Computed values

Q: What does hybrid DFT (HSE06) give for Hf_Mo in A15 Mo₃Ir (doped with 4.17% hafnium) (remark: doubtful)?
A: The density of states within about 0.4 eV of the Fermi energy is 0.813 states/eV per atom.

Q: What does optPBE-vdW give for trigonal AuCu₇Sn₈ (space group P-3m1)?
A: The density of states within about 0.4 eV of the Fermi energy is 0.344 states/eV per atom.

Q: What does HISS give for tetragonal Au₄SnSb (space group P4mm)?
A: The density of states within about 0.4 eV of the Fermi energy is 0.254 states/eV per atom.

Q: What does DFT (LDA) give for trigonal CuPbF₆ (space group P3)?
A: The density of states within about 0.4 eV of the Fermi energy is 0.466 states/eV per atom and the highest spin magnetic moment among all atomic sites is 0.003 μ_B.

Q: What does hybrid DFT (HSE06) give for V_Pt⁰ in cubic Mo₆PtAg (space group Pm-3) (32-atom simulation cell)?
A: The density of states within about 0.4 eV of the Fermi energy is 0.660 states/eV per atom.

Task: estimate the hybrid DFT (HSE06) result for tetragonal Mg₂Sc₃Hf (space group P4/mmm).
Answer: density of states within about 0.4 eV of the Fermi energy 0.688 states/eV per atom

Task: estimate the DFT (PBEsol) result for V_Fe⁰ in rhombohedral Fe₃Ir (space group R-3m) (32-atom simulation cell).
Answer: density of states within about 0.4 eV of the Fermi energy 0.946 states/eV per atom, DOS spin polarization near EF -3.94 %, M_tot per cell 64.91 μ_B and highest spin magnetic moment among all atomic sites 2.724 μ_B

Q: What does hybrid DFT (HSE06) give for Zr_Ti (site 2 of 3) in rhombohedral Ti₇VC₄ (space group R3m) (doped with 14.3% zirconium)?
A: The density of states within about 0.4 eV of the Fermi energy is 0.391 states/eV per atom.

Q: What does r²SCAN+SOC give for Hf_Pd in A15 V₃Pd (space group Pm-3n) (1/8 substitution)?
A: The density of states within about 0.4 eV of the Fermi energy is 1.170 states/eV per atom.

Task: estimate the DFT (PBEsol) result for Hᵢ⁰ in monoclinic Y₆As₅Bi (space group C2/m) (36-atom simulation cell).
Answer: density of states within about 0.4 eV of the Fermi energy 0.161 states/eV per atom

Q: What does hybrid DFT (HSE06) give for orthorhombic Ca₂Cd₂SiGe (space group Imma) (remark: doubtful)?
A: The density of states within about 0.4 eV of the Fermi energy is 0.144 states/eV per atom.

Task: estimate the OFR2 result for In_Sn (next to 3 Pd and 3 Rh) in trigonal La₂Rh₃PdSn₂ (space group P3m1) (1/8 substitution).
Answer: density of states within about 0.4 eV of the Fermi energy 0.597 states/eV per atom

Task: estimate the OFR2 result for a neutral Pd vacancy in PdCuZn2 (space group P4/mmm) (32-atom cell).
Answer: density of states within about 0.4 eV of the Fermi energy 0.319 states/eV per atom

Q: What does mBEEF give for trigonal TiMo₅Al₂C₄ (space group P3m1) (with the lattice vectors of TiNb₅Al₂C₄)?
A: The density of states within about 0.4 eV of the Fermi energy is 0.695 states/eV per atom.

Task: estimate the DFT (LDA) result for Ga substituting for Al (site 4 of 4) in Mo3Al8 (space group C2/m) (1 in 24) (remark: doubtful: the average over energy may be far from the value at the Fermi level itself, and can even change the other way).
Answer: density of states within about 0.4 eV of the Fermi energy 0.205 states/eV per atom

Q: What does HSE03 give for orthorhombic Hf₄Ta₄SiGe₃ (space group Amm2)?
A: The density of states within about 0.4 eV of the Fermi energy is 0.378 states/eV per atom.

Task: estimate the HSEsol result for MnP-type nickel monosilicide (space group Pnma).
Answer: density of states within about 0.4 eV of the Fermi energy 0.192 states/eV per atom

Task: estimate the hybrid DFT (HSE06) result for Cd_Zn (6-fold site) in triclinic ZrNiZn₃ (space group P-1) (1/18 substitution).
Answer: density of states within about 0.4 eV of the Fermi energy 0.439 states/eV per atom

Task: estimate the DFT (PBEsol) result for tetragonal La₄Cu₂O (space group I4/mmm).
Answer: density of states within about 0.4 eV of the Fermi energy 0.829 states/eV per atom

Task: estimate the r²SCAN+rVV10 result for cubic ScNi₄Ga (space group F-43m).
Answer: density of states within about 0.4 eV of the Fermi energy 0.724 states/eV per atom

Q: What does r²SCAN+D3(BJ)-ATM give for Sn_In (site 3 of 3) in orthorhombic Ca₂In₈Ga (space group Cmmm) (1/24 substitution)?
A: The density of states within about 0.4 eV of the Fermi energy is 0.413 states/eV per atom.

Q: What does r²SCAN+SOC give for Y_Hf in tetragonal Hf₂ZrNi (space group P4/mmm) (1/16 substitution)?
A: The density of states within about 0.4 eV of the Fermi energy is 0.950 states/eV per atom.

Q: What does DFT (PBEsol) give for monoclinic Pd₈Zn₂P (space group C2/m)?
A: The density of states within about 0.4 eV of the Fermi energy is 0.473 states/eV per atom.

Task: estimate the TM result for tetragonal PtAg₃ (space group I4/mmm).
Answer: density of states within about 0.4 eV of the Fermi energy 0.291 states/eV per atom

Q: What does DFT (r2SCAN) give for orthorhombic Ag₁₂CuAu (space group Cmmm) (uniaxial strain ε = +0.5% along [100])?
A: The density of states within about 0.4 eV of the Fermi energy is 0.252 states/eV per atom.

Task: estimate the HISS result for tetragonal SrMoFeP₂ (space group I-4m2) (magnetic configuration: parallel).
Answer: density of states within about 0.4 eV of the Fermi energy 0.247 states/eV per atom, DOS spin polarization near EF 14.32 % and highest spin magnetic moment among all atomic sites 2.785 μ_B

Task: estimate the DFT (PBEsol) result for trigonal SnGeC₄ (space group P3m1).
Answer: density of states within about 0.4 eV of the Fermi energy 0.241 states/eV per atom

Q: What does HSE12s give for Y8CTe4Se3 (space group R-3m)?
A: The density of states within about 0.4 eV of the Fermi energy is 0.312 states/eV per atom.

Q: What does AM05 give for Ti3Fe2Zn (space group P4/mmm)?
A: The density of states within about 0.4 eV of the Fermi energy is 0.663 states/eV per atom.

Q: What does DFT (PBEsol) give for a neutral As interstitial in Ga6Al2N5As3 (space group P1) (32-atom cell)?
A: The density of states within about 0.4 eV of the Fermi energy is 0.103 states/eV per atom.

Task: estimate the hybrid DFT (HSE06) result for trigonal Sn₃Hf₃C₄Ge₂ (space group P3m1) (P = 1 GPa).
Answer: density of states within about 0.4 eV of the Fermi energy 0.272 states/eV per atom

Task: estimate the DFT (PBEsol) result for monoclinic Pt₅Pd₇ (space group Cm).
Answer: density of states within about 0.4 eV of the Fermi energy 1.619 states/eV per atom